Computed values

Crystal  Space group  expt.  Method  Result
monoclinic barium bismuthate  C2/m  BaBiO3 (orthorhombic): density = 7.88 g/cm³  r²SCAN  mass density 7.89 g/cm³
B2 PdCa  -  -  r²SCAN  mass density 5.65 g/cm³; energy above the convex hull of competing phases 11 meV/atom; cohesive energy of the solid 3.75 eV per atom; electronic density of states at the Fermi level N(E_F) 0.33 per eV per atom
AlZnRbP2  I-4m2  -  r²SCAN  mass density 3.47 g/cm³; energy above the convex hull of competing phases -18 meV/atom; cohesive energy of the solid 3.16 eV per atom
Na3Au  Fm-3m  -  r²SCAN  mass density 4.63 g/cm³; energy above the convex hull of competing phases 40 meV/atom; cohesive energy of the solid 1.84 eV per atom; electronic density of states at the Fermi level N(E_F) 0.26 per eV per atom